With r2SCAN meta-GGA, we obtain for Sr2Ga3Si [#69] a principal component of the electric field gradient at the silicon site of -0.41 ×10²¹ V/m² and an EFG asymmetry parameter η at the Si site of 0.34.
With r2SCAN meta-GGA, we obtain for PdCu2Al4 [#139] an unscreened free-electron (Drude) plasma energy of 6.75 eV, a lowest of the three principal unscreened plasma energies of 6.63 eV, a lowest bulk plasmon energy of 16.28 eV, a total solar absorptance of an opaque surface of 34 %, a luminous transmittance of a 10 nm thick film of 15 % and an energy width ΔE of the hyperbolic window of 0.00 eV.
Calculations on ordered MgSe0.4Te0.6 [#119] (under uniaxial strain of +1.6% in the [001] direction) with r2SCAN meta-GGA yield a computed minimum direct band gap of 2.780 eV.
Calculations on Pd2CuAu4 [#12] with r2SCAN meta-GGA yield a DOS at E_F of 0.27 per eV per atom.
Calculations on Li2UV2S6 [#12] with r2SCAN meta-GGA yield an absolute value of the spin moment μ_S at the U site (SOC included) of 1.47 μ_B and an absolute value of the spin moment μ_S at the V site (SOC included) of 1.91 μ_B.
Calculations on Ru2Zn6Ga [#12] with r2SCAN meta-GGA yield a principal component of the electric field gradient at the ruthenium site of -6.44 ×10²¹ V/m², an EFG asymmetry parameter η at the Ru site of 0.99, a magnitude of e²qQ/h at the Ru site of 71.6 MHz, a maximum ruthenium nuclear quadrupole resonance (NQR) frequency of 19.0 MHz, a principal component of the electric field gradient at the gallium site of 12.5 ×10²¹ V/m² and an EFG asymmetry parameter η at the Ga site of 0.19.
With r2SCAN meta-GGA, we obtain for Ag2Pt2O7 [#227] an electronic density of states N(E_F) with SO coupling of 0.33 per eV per atom.
Calculations on SrFe2In9 [#191] with r2SCAN meta-GGA yield an elastic stiffness C11 of 85.5 GPa, an elastic stiffness C12 of 46.8 GPa, an elastic stiffness C13 of 27.3 GPa, an elastic stiffness C33 of 75.8 GPa and an elastic stiffness C44 of 30.2 GPa.
With r2SCAN meta-GGA, we obtain for Pd5Ge2 [#15] a volume-normalised absorption cross-section of a small spherical particle in water over 400–700 nm of 17 μm²/μm³ and a volume-normalised absorption cross-section of a small spherical particle in water over 700–1350 nm of 5.2 μm²/μm³.
With r2SCAN meta-GGA, we obtain for La3Y4 [I4/mmm] an elastic stiffness C11 of 67.5 GPa, an elastic stiffness C12 of 2.8 GPa, an elastic stiffness C13 of 24.0 GPa, an elastic stiffness C33 of 50.0 GPa, an elastic stiffness C44 of 32.4 GPa and an elastic stiffness C66 of 14.4 GPa.
Calculations on Cd(Hf) in monoclinic HfO2 (doped with 12.5% cadmium) with r2SCAN0 yield a computed largest energy gap near the Fermi level of 4.238 eV, a net spin magnetic moment per cell of 2 μ_B and a maximum local spin moment of 0.587 μ_B. In the lab, undoped HfO2 (monoclinic, P21/c) shows a band gap of 5.7 eV.
With GW (G0W0 from r2SCAN), we obtain for Hg(Cd) in ordered Cd0.25Zn0.75Te [#1] (1 out of 4) a computed largest energy gap near the Fermi level of 1.855 eV and a computed HOMO-LUMO gap of 1.855 eV.
Calculations on Ba2YPd4Sn3 [#115] with r2SCAN meta-GGA yield a Ba 5p electron count per atom (filled states) of 6.0, an occupied Ba 5p band centre relative to E_F of -13.59 eV, an Y 4d electron count per atom (filled states) of 2.0, an occupied Y 4d band centre relative to E_F of -2.29 eV, a Pd 4d electron count per atom (filled states) of 9.4 and an occupied Pd 4d band centre relative to E_F of -3.15 eV.
With r2SCAN+rVV10, we obtain for C7H7Cl2NO2S [#2] a C 2p electron count per atom (filled states) of 2.8, an occupied C 2p band centre relative to the VBM of -5.12 eV, a H 1s electron count per atom (filled states) of 0.6, an occupied H 1s band centre relative to the VBM of -6.19 eV, an O 2p electron count per atom (filled states) of 4.8 and an occupied O 2p band centre relative to the VBM of -3.79 eV.
Calculations on Ba2Ac2S5 [#64] with r2SCAN+rVV10 yield an Ac–S nearest-neighbor distance of 2.94 Å and a Ba–S nearest-neighbor distance of 3.08 Å.
With r2SCAN meta-GGA, we obtain for Y substituting for Ni at the NiSi0.5Ge0.5(010)/Si0.5Ge0.5(001) interface (0.81·10¹⁴ at./cm²) (remark: another sort of site lies lower; an idealized interface; this method failed its lab check) an E(solute at interface) − E(solute in bulk NiSi0.5Ge0.5) of -1.81 eV and an n-type SBH modulation by the interfacial dopant, relative to the undoped contact of -0.06 eV.
Calculations on a-In-Si-Zn-O (cation ratio In:Si:Zn = 88:6:6) with r2SCAN+rVV10 (remark: a learned potential made the glass) yield a specific heat capacity in the harmonic approximation at 100 K of 0.170 J/g·K, a specific heat capacity in the harmonic approximation at 150 K of 0.246 J/g·K, a specific heat capacity in the harmonic approximation at 200 K of 0.303 J/g·K, a specific heat capacity in the harmonic approximation at 250 K of 0.344 J/g·K, a specific heat capacity in the harmonic approximation at 300 K of 0.374 J/g·K and a specific heat capacity in the harmonic approximation at 400 K of 0.411 J/g·K.
Calculations on CdIr2Sn2 [#164] (under biaxial strain of +3% in the (0001) plane) with HSE06 hybrid DFT yield a computed VBM–CBM gap of 0.00 eV.
Calculations on Tl2CuHgBr6 [#12] with r2SCAN+rVV10 yield an energy separation to the next valence band of the same spin of 0.37 eV.
With r2SCAN+U shifted to the HSE06 gap, we obtain for CrNbF6 [P-1] a 589 nm refractive index along an indicatrix axis inclined at 42° to a of 1.59, a refractive index (589 nm, 43° from c) of 1.69 and a refractive index at 589 nm nearly normal to the ac plane of 1.95.
Calculations on Cs6H3ClF2 [#12] with r2SCAN+rVV10 yield a V/N of 31.2 A^3/atom.
Calculations on Sn3IrS8 [#166] with r2SCAN+rVV10 yield a V/N of 21.7 A^3/atom.
Calculations on Cd2PdPuO6 [C2/m] with HSE06 hybrid DFT yield a computed lowest direct bandgap of 2.04 eV.
With r2SCAN meta-GGA, we obtain for ordered Cd0.2Zn0.8Te [#156] a computed minimum direct band gap of 1.401 eV.